* HgAg₂GeS₄ (space group I-42m), Hg(Ge), in the growth that favours it most: r²SCAN with HSE06 band edges formation energy E_f of the defect with charge +2 for a Fermi level at the top of the valence band 1.65 eV, formation energy E_f of the defect with charge +1 for a Fermi level at the top of the valence band 1.04 eV, formation energy E_f of the defect with charge -1 for a Fermi level at the top of the valence band 2.60 eV, formation energy E_f of the defect with charge -2 for a Fermi level at the top of the valence band 3.11 eV
* GaInZnO₄ (space group R3m), Sc(Ga), in the growth that favours it most: r²SCAN with HSE06 band edges formation energy E_f of the defect with charge 0 for a Fermi level at the top of the valence band 0.42 eV
* Pd₃Rb₂Se₄ (space group Fddd), O(Se), in the growth that favours it most: r²SCAN+rVV10 with HSE06 band edges formation energy E_f of the defect with charge 0 for a Fermi level at the top of the valence band 0.94 eV
* chalcopyrite MgGeAs₂, Sb(Ge), in the growth that favours it most: r²SCAN with HSE06 band edges formation energy E_f of the defect with charge +1 for a Fermi level at the top of the valence band 0.01 eV, formation energy E_f of the defect with charge 0 for a Fermi level at the top of the valence band 1.24 eV, formation energy E_f of the defect with charge -1 for a Fermi level at the top of the valence band 2.85 eV
* Al₄Sc₂Sr₆O₁₅ (space group C2), Zr(Sc), in the growth that favours it most: r²SCAN with HSE06 band edges formation energy E_f of the defect with charge +1 for a Fermi level at the top of the valence band -3.99 eV, formation energy E_f of the defect with charge -1 for a Fermi level at the top of the valence band 6.41 eV
* Ta₃LiO₈ (space group C2/c), Oᵢ, in the growth that favours it most: r²SCAN with HSE06 band edges formation energy E_f of the defect with charge +2 for a Fermi level at the top of the valence band 0.11 eV, formation energy E_f of the defect with charge +1 for a Fermi level at the top of the valence band 1.25 eV, formation energy E_f of the defect with charge 0 for a Fermi level at the top of the valence band 3.02 eV, formation energy E_f of the defect with charge -2 for a Fermi level at the top of the valence band 7.79 eV
* Mg3Sb2 (space group P-3m1), Sn on Sb's site, in the growth that favours it most: r²SCAN+rVV10 with HSE06 band edges formation energy E_f of the defect with charge 0 for a Fermi level at the top of the valence band 0.81 eV, formation energy E_f of the defect with charge -1 for a Fermi level at the top of the valence band 0.82 eV
* Nb2NiRuSn2 (space group I-42d), Ge on Sn's site, in the growth that favours it most: r²SCAN with HSE06 band edges formation energy E_f of the defect with charge 0 for a Fermi level at the top of the valence band 0.42 eV
* Ti₆Li₂O₁₃ (space group C2/m), V(Ti), site 4i at 0.23 0 0.77, in the growth that favours it most: r²SCAN with HSE06 band edges (remark: further charges may be stable) formation energy E_f of the defect with charge -2 for a Fermi level at the top of the valence band 8.80 eV, formation energy E_f of the defect with charge -3 for a Fermi level at the top of the valence band 11.41 eV, formation energy E_f of the defect with charge -4 for a Fermi level at the top of the valence band 13.12 eV
* AlZnAsSe (space group R3m), V(Se), in the growth that favours it most: r²SCAN with HSE06 band edges (remark: further charges may be stable) formation energy E_f of the defect with charge +2 for a Fermi level at the top of the valence band 0.38 eV, formation energy E_f of the defect with charge +1 for a Fermi level at the top of the valence band 1.54 eV, formation energy E_f of the defect with charge 0 for a Fermi level at the top of the valence band 2.36 eV, formation energy E_f of the defect with charge -1 for a Fermi level at the top of the valence band 4.34 eV, formation energy E_f of the defect with charge -2 for a Fermi level at the top of the valence band 6.18 eV, formation energy E_f of the defect with charge -3 for a Fermi level at the top of the valence band 9.28 eV
* Sr₃B₂S₆ (space group C2/c), N(S), site 8f at 0.07 0.2 0.93, in the growth that favours it most: r²SCAN with HSE06 band edges formation energy E_f of the defect with charge +1 for a Fermi level at the top of the valence band 2.73 eV, formation energy E_f of the defect with charge 0 for a Fermi level at the top of the valence band 3.62 eV, formation energy E_f of the defect with charge -1 for a Fermi level at the top of the valence band 4.92 eV
* ZnDy₂S₄ (space group Pnma), Hᵢ, in the growth that favours it most: r²SCAN with HSE06 band edges (remark: further charges may be stable) formation energy E_f of the defect with charge +1 for a Fermi level at the top of the valence band -0.26 eV, formation energy E_f of the defect with charge -1 for a Fermi level at the top of the valence band 3.73 eV
* cubic ZrOS, S(O), in the growth that favours it most: r²SCAN with HSE06 band edges (remark: further charges may be stable) formation energy E_f of the defect with charge +1 for a Fermi level at the top of the valence band 0.74 eV, formation energy E_f of the defect with charge 0 for a Fermi level at the top of the valence band 1.59 eV, formation energy E_f of the defect with charge -1 for a Fermi level at the top of the valence band 5.18 eV
* clinopyroxene ZnSiO3 (space group C2/c), interstitial Zn, in the growth that favours it most: r²SCAN with HSE06 band edges (remark: further charges may be stable) formation energy E_f of the defect with charge +2 for a Fermi level at the top of the valence band -4.82 eV, formation energy E_f of the defect with charge 0 for a Fermi level at the top of the valence band 4.16 eV
* Bi₂La₄O₉ (space group P1), Sn(Bi), site 1a at 0.62 0.08 0.32, in the growth that favours it most: r²SCAN with HSE06 band edges formation energy E_f of the defect with charge +1 for a Fermi level at the top of the valence band -0.25 eV, formation energy E_f of the defect with charge 0 for a Fermi level at the top of the valence band 1.67 eV
* AgAlSiSe4 (space group I-4), Se vacancy, in the growth that favours it most: r²SCAN+rVV10 with HSE06 band edges formation energy E_f of the defect with charge +2 for a Fermi level at the top of the valence band 0.85 eV, formation energy E_f of the defect with charge +1 for a Fermi level at the top of the valence band 1.83 eV, formation energy E_f of the defect with charge 0 for a Fermi level at the top of the valence band 1.73 eV, formation energy E_f of the defect with charge -1 for a Fermi level at the top of the valence band 3.55 eV, formation energy E_f of the defect with charge -2 for a Fermi level at the top of the valence band 6.05 eV